DFT results

crystal & space group & system & method & result \\
\hline
Ir1 La1 O6 Sr2 & #148 & - & r2SCAN & mean field temperature 157 K; Curie Weiss temperature 157 K; magnon bandwidth 56 meV \\
CaCu2S2 & P-3m1 & - & r2SCAN & volume 17.1 Å³ per atom \\
SiO$_2$(10-10) [P3$_2$21]/AlP(110) [F-43m] junction & - & - & r2SCAN+rVV10 & shortest distance across 1.69 Å \\
ordered Hf$_{0.2}$Zr$_{0.8}$Se$_2$ & #164 & uniaxial [11-20] strain of +1% & PBE0-1/3 & calculated band gap 2.07 eV \\
Y6SbS6 & R-3 & - & r2SCAN & least plasma energy over polarisations 3.59 eV; ratio of the second-greatest to the greatest of the three principal plasma energies 1; share of sunlight that a flat surface absorbs 57 %; transmittance of daylight through a film 200 nm thick 19 %; plasmonic quality −ε1/ε2 at 555 nm 0.00; reflectance at 555 nm 10 % \\
As1 Cs1 I6 Li2 & #148 & - & HSE06 & calculated smallest direct gap 3.413 eV; hole mass (harmonic mean over directions) 1.720 m_e \\
O8 Se2 Tl1 Y1 & #12 & - & r2SCAN & energy of formation -1.49 eV per atom \\
Cu8Zn2Ga & C2/m & - & r2SCAN & bulk modulus 147 GPa \\
Ba2 Ru2 Sb4 Zn1 & #2 & - & r2SCAN & volume 28.2 Å³ per atom \\
Sc1 Se4 Ti2 & #12 & - & HSE06 & calculated band gap 0.75 eV \\
Ge4 La2 Ni3 Ru1 & #115 & - & r2SCAN & mean Bader charge (La) 1.54 e; mean Bader charge (Ni) -0.43 e; mean Bader charge (Ru) -0.58 e; mean Bader charge (Ge) -0.31 e \\
Sr2Ta2O7 & Fd-3m & - & Boltzmann equation in the hybrid HSE06 & share of the lattice thermal conductivity that is tunnelling between modes at 300 K by the Boltzmann equation in HSE06 13.03 %; ratio of the best direction's lattice thermal conductivity to the worst's at 300 K by the Boltzmann equation in HSE06 1.00; lattice thermal conductivity in its worst direction at 300 K by the Boltzmann equation in HSE06 4.74 W/(m K); mean width of the phonons, as a share of their frequency, at 300 K by the Boltzmann equation in HSE06 2.63 %; mean lattice thermal conductivity in HSE06 at 300 K 4.74 W/(m K) \\
Li3NbSe2Te2 & Cmm2 & - & SevenNet-0 (machine-learned potential) & shear modulus (Hill average) 5.60 GPa; Young's modulus (Hill average) 14.11 GPa; Poisson's ratio (Hill average) 0.259; longitudinal speed of sound in a polycrystal 2.302 km/s; transverse speed of sound in a polycrystal 1.312 km/s; elastic Debye temperature 134.6 K \\
CdZn3Te4 & P-43m & interstitial Zn & r2SCAN+rVV10 with HSE06 band edges & transition level above valence band (+2/+1) 1.16 eV; transition level below conduction band (+2/+1) 0.89 eV; transition level above valence band (+1/0) 1.46 eV; transition level below conduction band (+1/0) 0.58 eV \\
Cs1 K2 Pt2 Rb1 Te4 & #5 & (010)-plane biaxial strain: -1% & r2SCAN & calculated smallest direct gap 1.539 eV \\
Ba2 Cl2 Si1 Sr1 & #71 & - & r2SCAN+rVV10 & energy of formation -1.71 eV per atom \\